Q: What does LDA give for ScInAlN3 (space group P3m1)?
A: The average electron effective mass is 0.53 m_0.

Q: What does PBEsol give for LiBaAs (space group P$\bar{6}$m2) (under an applied pressure of 1.5 GPa)?
A: The average electron effective mass is 0.12 m_0.

Task: estimate the GFN1-xTB (tight binding) result for 3C-carborundum (space group F$\bar{4}$3m) (ε = +2% along [001], all other strain components zero).
Answer: average electron effective mass 0.44 m_0
In the lab, unstrained SiC (3C, F-43m) shows an electron mass of 0.32 m_e (conductivity).

Q: What does r2SCAN give for Li$_{2}$CdGeO$_{4}$ (space group Pmn2$_{1}$)?
A: The average electron effective mass is 0.37 m_0.

Q: What does SCC-DFTB (tight binding) give for diamond (carbon) ((001) biaxial strain, ε = +1.6%)?
A: The average electron effective mass is 0.39 m_0.
In experiments on unstrained C (diamond, Fd-3m), the electron mass is 0.386 m_e (single crystal, conductivity, time-resolved cyclotron resonance).

Task: estimate the r2SCAN+rVV10 result for thallous selenite (space group P321).
Answer: average electron effective mass 0.91 m_0

Task: estimate the r2SCAN+D4 result for HgICl (space group Pmmn).
Answer: average electron effective mass 0.25 m_0

Task: estimate the PBEsol result for B$_{3}$N$_{2}$P (space group Imm2).
Answer: average electron effective mass 0.29 m_0

Q: What does r2SCAN give for BaSrO$_{2}$ (space group P6$_{3}$/mmc)?
A: The average electron effective mass is 0.69 m_0.

Q: What does rev-vdW-DF2 give for a sheet of Hf$_{2}$ZrS$_{6}$ (biaxially strained in plane by +2%) (remark: doubtful)?
A: The average electron effective mass is 0.52 m_0.

Task: estimate the r2SCAN result for ScAl$_{2}$N$_{3}$ (space group I$\bar{4}$m2).
Answer: average electron effective mass 0.48 m_0

Q: What does GLLB-SC give for antifluorite dilithium sulfide (space group Fm$\bar{3}$m) ((111) biaxial strain, ε = -2.4%)?
A: The average electron effective mass is 0.41 m_0.

Task: estimate the PBEsol result for Cs$_{2}$Sb$_{2}$Al$_{2}$O$_{7}$ (space group P$\bar{3}$m1).
Answer: average electron effective mass 0.74 m_0

Q: What does PBEsol give for B3 aluminium arsenide (under an applied pressure of 1 GPa)?
A: The average electron effective mass is 0.31 m_0.
Experimentally, AlAs (zinc blende, F-43m) at ambient pressure has an electron mass of 0.71 m_e (density-of-states).

Task: estimate the r2SCAN result for rock salt caesium iodide.
Answer: average electron effective mass 0.35 m_0
Experiment gives CsI (CsCl type, Pm-3m) an electron mass of 0.96 m_e (polaron mass).

Task: estimate the r2SCAN+D4 result for 2H-LiNbS$_{2}$ (space group P6$_{3}$/mmc).
Answer: average electron effective mass 0.62 m_0